Calculated properties

Formula, Symmetry, Functional, Result
Ti2Al3C4, P63/mmc, r2SCAN meta-GGA, conventional cell volume (18 atoms) 193.5 Å³
NbRuSi2, Immm, r2SCAN meta-GGA, unit cell volume 687.4 Å³; number of atoms in the cell 48; volume per atom 14.32 Å³
Pt2InGe2, C2/m, r2SCAN meta-GGA, cell volume 185.5 Å³; number of formula units Z 2; volume per atom 18.55 Å³
La2Au4Zn3Sn, P-4m2, r2SCAN meta-GGA, unit-cell volume (10 atoms) 215.1 Å³
BaInGe2, Pnma, r2SCAN meta-GGA, conventional cell volume 451.0 Å³; number of formula units Z 4
Sr2InAlO5, Pbcn, r2SCAN meta-GGA, conventional cell volume (72 atoms) 1050 Å³; volume per atom 14.58 Å³
Zr6AlGaP, P-6, r2SCAN meta-GGA, cell volume (Z = 1) 182.2 Å³; volume per atom 20.24 Å³
CsRbZnFeH6, P3m1, PET-OMat-S (machine-learned potential), unit-cell volume 154.0 Å³; number of formula units Z 1
Sr2CaSbBr2Cl, P4/mmm, HISS, cell volume (7 atoms) 248.2 Å³
CaPtAs, P-6m2, DFT (PBEsol), cell volume V 188.9 Å³; number of atoms in the cell 9; volume per atom 20.99 Å³
Mo2IrNi, Pmmm, MACE-MPA-0 (machine-learned potential), volume of the unit cell (4 atoms) 56.10 Å³; volume per atom 14.03 Å³
CaLaH5, P4/mmm, r2SCAN meta-GGA, unit cell volume (Z = 1) 81.83 Å³
C16H16N4, P-1, r2SCAN+rVV10, volume of the conventional unit cell 650.2 Å³; number of formula units Z 2
CaMg3Ir, P21/m, r2SCAN meta-GGA, cell volume V (Z = 2) 226.9 Å³
Hg2SeTe, I-42d, DFT (PBEsol), conventional cell volume 506.4 Å³; number of formula units Z 4
Sr2PtTeO6, I4/m, DFT (PBE), conventional cell volume 277.7 Å³; number of formula units Z 2
Ba2SrCaTe4, P2/m, DFT (PBEsol), unit cell volume 301.1 Å³; number of formula units Z 1
CsZn2AlTe4, P2, DFT (PBE), cell volume V (Z = 1) 327.6 Å³; volume per atom 40.95 Å³
Rb2InBiI6, R3, DFT (PBEsol), volume of the unit cell (hexagonal axes) 1394 Å³; number of formula units Z 3; volume per atom 46.48 Å³
LaPd2Cu, Pnma, r2SCAN meta-GGA, cell volume V (Z = 4) 299.2 Å³
Li4Mo5O17, P-1, r2SCAN meta-GGA, unit cell volume 621.9 Å³; number of atoms in the cell 52
Y2Co3Ge5, Ibam, r2SCAN meta-GGA, volume of the unit cell 644.0 Å³; number of atoms in the cell 40
defect chalcopyrite CdGa2Se4, -, DFT-LDA, cell volume 343.8 Å³; number of atoms in the cell 14; volume per atom 24.55 Å³
rutile FeF2, -, SevenNet-l3i5 (machine-learned potential), cell volume V (6 atoms) 76.74 Å³